First-principles data

Ga3PtSr3 (C2/m)
functional: r2SCAN
Sr 4d contribution to N(EF) in states per eV per Sr atom: 0.37
Pt 5d contribution to N(EF) in states per eV per Pt atom: 0.21
Ga 4s contribution to N(EF) in states per eV per Ga atom: 0.024
Ga 4p contribution to N(EF) in states per eV per Ga atom: 0.57

Pr3Pd6Sb5 (Pmmn)
functional: r2SCAN
Pr 5d contribution to N(EF) in states per eV per Pr atom: 0.60
Pd 4d contribution to N(EF) in states per eV per Pd atom: 0.26
Sb 5s contribution to N(EF) in states per eV per Sb atom: 0.028
Sb 5p contribution to N(EF) in states per eV per Sb atom: 0.41

GaRh2La (Pmmn)
functional: r2SCAN
La 5d contribution to N(EF) in states per eV per La atom: 0.29
La 4f contribution to N(EF) in states per eV per La atom: 0.041
Rh 4d contribution to N(EF) in states per eV per Rh atom: 0.25
Ga 4s contribution to N(EF) in states per eV per Ga atom: 0.047
Ga 4p contribution to N(EF) in states per eV per Ga atom: 0.33

Ti2Ni2GeSb (I-42d)
functional: r2SCAN
Ti 3d contribution to N(EF) in states per eV per Ti atom: 1.02
Ni 3d contribution to N(EF) in states per eV per Ni atom: 0.41
Ge 4s contribution to N(EF) in states per eV per Ge atom: 0.007
Ge 4p contribution to N(EF) in states per eV per Ge atom: 0.16
Sb 5s contribution to N(EF) in states per eV per Sb atom: 0.009
Sb 5p contribution to N(EF) in states per eV per Sb atom: 0.14